Computed values

* TlGaSSe (space group R3m): DFT (PBE) unit cell volume (hexagonal axes, 12 atoms) 290.2 Å³, volume per atom 24.18 Å³
* In2SnTeO8 (space group Cmmm, orthorhombic): DFT (r2SCAN) cell volume V (Z = 2) 297.4 Å³
* alpha-quartz silica (space group P3221, trigonal): DFT (r2SCAN) unit cell volume (Z = 3) 113.9 Å³
* LiCu2PS4 (space group Pmn21, orthorhombic): hybrid DFT (HSE06) unit cell volume 292.2 Å³, number of formula units Z 2, volume per atom 18.26 Å³
* pyrite-type platinum dibismuthide (space group Pa-3, cubic): DFT (PBEsol) volume of the unit cell (12 atoms) 303.9 Å³, volume per atom 25.32 Å³
* strontium nitride bromide (space group R-3m, rhombohedral): DFT (PBE) volume of the unit cell (hexagonal axes) 299.9 Å³, number of formula units Z 3
* FeTa2VO8 (space group Imm2): PBE+U unit-cell volume 275.8 Å³, number of formula units Z 2
* CsRbPb2STe2 (space group Cm, monoclinic): vdW-DF3-opt2 cell volume (14 atoms) 581.4 Å³, volume per atom 41.53 Å³
* Li9Bi2Sb (space group Immm, orthorhombic): vdW-DF2 cell volume V (Z = 2) 475.4 Å³
* TaVO5 (space group Pnma, orthorhombic): DFT (PBEsol) cell volume 462.6 Å³, number of formula units Z 4
* Cd3HgSTe3 (space group Ima2, orthorhombic): DFT-LDA cell volume 971.4 Å³, number of formula units Z 4
* RuMoS5 (space group I4mm, tetragonal): DFT (PBE) conventional cell volume 436.4 Å³, number of formula units Z 2, volume per atom 31.17 Å³
* AgCd2AlTe4 (space group I-42m): DFT (r2SCAN) cell volume V 526.9 Å³, number of formula units Z 2
* KScS2 (space group P-3m1, trigonal): DFT-LDA unit cell volume (4 atoms) 86.57 Å³
* magnesium peroxide (space group Pa-3, cubic): DFT (r2SCAN) cell volume V 112.4 Å³, number of atoms in the cell 12
* tungsten digermanide (space group Fddd, orthorhombic): MS2 unit cell volume 356.7 Å³, number of atoms in the cell 24, volume per atom 14.86 Å³
* Nb6MoMn (space group Pmmm, orthorhombic): DFT (PBEsol) cell volume 130.2 Å³, number of formula units Z 1
* wurtzite indium arsenide: DFT (PBEsol) conventional cell volume 112.8 Å³, number of formula units Z 2, volume per atom 28.19 Å³
* InGaPAs (space group R3m, rhombohedral): DFT-LDA unit cell volume (hexagonal axes) 281.5 Å³, number of atoms in the cell 12, volume per atom 23.46 Å³
* InGa2AlP4 (space group Pmm2, orthorhombic): PET-OMAD-S (machine-learned potential) cell volume (8 atoms) 171.5 Å³, volume per atom 21.43 Å³
* Fe2Co4InGa (space group P4/mmm, tetragonal): DFT (PBEsol) unit cell volume 95.36 Å³, number of atoms in the cell 8, volume per atom 11.92 Å³
* Sr16V7WO32 (space group P-1, triclinic): r2SCAN+U cell volume (Z = 1) 748.7 Å³, volume per atom 13.37 Å³
* CrPdNi4 (space group F-43m): hybrid DFT (HSE06) (remark: not the ground state) unit cell volume (Z = 4) 301.5 Å³
* GaAlO3 (space group R-3, rhombohedral): PET-OMAD-S+D3(BJ) (machine-learned potential) unit cell volume (hexagonal axes) 270.0 Å³, number of atoms in the cell 30